Calculated properties

With r²SCAN+rVV10, we obtain for tetragonal Pb<sub>4</sub>GeS<sub>5</sub> (space group I4) a nearest-neighbour Ge–S distance of 2.38 angstrom and a nearest-neighbour Pb–S distance of 2.91 angstrom. Calculations on tetragonal Au<sub>2</sub>Tm (space group I4/mmm) with r2SCAN yield an absorptive part ε<sub>2</sub> of the interband dielectric function averaged from 800 to 2500 nm of 10. With r²SCAN+U, we obtain for triclinic Ti<sub>3</sub>CrLa<sub>3</sub>O<sub>12</sub> (space group P1) a splitting between the top valence band and the next same-spin band of 0.00 eV. Calculations on monoclinic InRhLa (space group P2<sub>1</sub>/m) with r2SCAN yield a volume of 23.2 Å³/atom. Calculations on monoclinic TaSr<sub>2</sub>N<sub>3</sub> (space group C2/c) (at T = 300 K) with r2SCAN yield a 100 × F<sub>cubic</sub>/F<sub>harmonic</sub> at classical thermal displacements of 15, a % of heat-carrying phonon scattering from 4ph processes of 9 and a percent of lattice heat conduction due to interband phonon tunneling of 16. With PET-OMat-S (machine-learned potential), we obtain for monoclinic In<sub>2</sub>Na<sub>2</sub>SeTe<sub>3</sub> (space group C2) a formation energy per atom of -0.66 eV atom⁻¹. Calculations on AgInMoO5 (space group C2/c) with r²SCAN+SOC yield a magnitude of the valence-band spin splitting of 0.00 meV, a valence-band spin-splitting constant of 0.00 eV Å, a magnitude of the conduction-band spin splitting of 0.00 meV and a conduction-band spin-splitting constant α of 0.00 eV Å. With r2SCAN, we obtain for hexagonal Re<sub>2</sub>Hf (space group P6<sub>3</sub>/mmc) a K<sub>0</sub> of 276 GPa.